Simulation summary

PBEsol run on CsTe5TiU (space group Pmma, no. 51) finished: unit cell volume = 510.5 Å³, number of formula units Z = 2
TM run on Mg4Au4GaHg3 (space group P-43m) finished: unit cell volume = 258.0 Å³, number of atoms in the cell = 12, volume per atom = 21.50 Å³
rev-vdW-DF2 run on CGe2Si2Sn (space group P3m1, no. 156) finished: unit cell volume = 110.4 Å³, number of formula units Z = 1
r2SCAN+D3(BJ)+SOC run on CdCu2S2Se2Sn (space group Fmm2, no. 42) finished: unit cell volume (Z = 4) = 717.2 Å³
vdW-DF-cx run on Ir2Rh7 (space group P-31m, no. 162) finished: unit cell volume (Z = 1) = 123.3 Å³
PET-OMAD-S+D3(BJ) (machine-learned potential) run on BiCl3 (space group P-31m, no. 162) finished: unit cell volume (8 atoms) = 230.4 Å³
r²SCAN run on BaLaF5 (space group C2/c) finished: unit cell volume = 462.6 Å³, number of formula units Z = 4
PET-OMAD-S (machine-learned potential) run on CdHgTe8Zn6 (space group Cm, no. 8) finished: unit cell volume = 945.7 Å³, number of formula units Z = 2, volume per atom = 29.55 Å³
PBEsol run on Ca3Si5 (space group P-62m, no. 189) finished: unit cell volume (8 atoms) = 171.4 Å³
r²SCAN run on CHf2Mo2N3 (space group P4/mmm, no. 123) finished: unit cell volume (8 atoms) = 87.74 Å³
HSE06+D3(BJ) run on HfSSe (space group P3m1, no. 156) finished: unit cell volume (9 atoms) = 202.1 Å³
HISS run on Nb5Rh (space group P2/m, no. 10) finished: unit cell volume = 101.7 Å³, number of atoms in the cell = 6
PET-OMAD-S (machine-learned potential) run on WSe3 (space group P6/mmm) finished: unit cell volume = 377.4 Å³, number of formula units Z = 3, volume per atom = 31.45 Å³
LDA run on Ca3Ga2Mg6Sr (space group R3m, no. 160) finished: unit cell volume (hexagonal axes) = 888.2 Å³, number of formula units Z = 3
PBE run on Ag2Cu2OS (space group Cmm2, no. 35) finished: unit cell volume (12 atoms) = 229.6 Å³, volume per atom = 19.13 Å³
PBEsol run on C4Si3V (space group R3m, no. 160) finished: unit cell volume (hexagonal axes) = 254.3 Å³, number of atoms in the cell = 24
vdW-DF-cx run on Na2SSe2 (space group Cmc2_1, no. 36) finished: unit cell volume (Z = 4) = 469.3 Å³, volume per atom = 23.47 Å³
AM05 run on SrRhP (space group P-6m2) finished: unit cell volume (3 atoms) = 63.10 Å³, volume per atom = 21.03 Å³
SG4 run on BiPbSbZn (space group Cc, no. 9) finished: unit cell volume = 535.6 Å³, number of atoms in the cell = 16
PBEsol run on Cu3Na3P2S8 (space group P1, no. 1) finished: unit cell volume = 317.3 Å³, number of atoms in the cell = 16, volume per atom = 19.83 Å³
r2SCAN0 run on Si2U (space group I4_1/amd, no. 141) finished: unit cell volume = 230.0 Å³, number of formula units Z = 4
r²SCAN run on Ca2LaBiGe2O9 (space group P21/c) finished: unit cell volume (60 atoms) = 910.2 Å³
r²SCAN run on HgInPb (space group P3m1, no. 156) finished: unit cell volume (3 atoms) = 83.91 Å³
r²SCAN run on SrRuO4 (space group I41/a) finished: unit cell volume = 349.9 Å³, number of formula units Z = 4
r²SCAN run on Ir2MgS6 (space group Cmmm, no. 65) finished: unit cell volume = 674.7 Å³, number of formula units Z = 4, volume per atom = 18.74 Å³
PBE run on cubic SnTe finished: unit cell volume (Z = 4) = 262.9 Å³
MACE-MPA-0 (machine-learned potential) run on Al5As2Ga2Sb5 (space group R3m, no. 160) finished: unit cell volume (hexagonal axes, 42 atoms) = 1170 Å³
r2SCAN+rVV10 run on Na3Sc2Te6U (space group C2/m, no. 12) finished: unit cell volume (Z = 2) = 718.6 Å³
r²SCAN run on AlInMg2Sr (space group I4mm, no. 107) finished: unit cell volume (10 atoms) = 268.7 Å³
PET-OMat-S (machine-learned potential) run on TiMn6Al3As3 (space group P-6m2) finished: unit cell volume (13 atoms) = 181.7 Å³
r²SCAN run on cubic F6K2Si (space group Fm-3m, no. 225) finished: unit cell volume = 514.4 Å³, number of formula units Z = 4
r²SCAN run on MnSe4TeZn4 (space group I-4, no. 82) finished: unit cell volume = 487.0 Å³, number of atoms in the cell = 20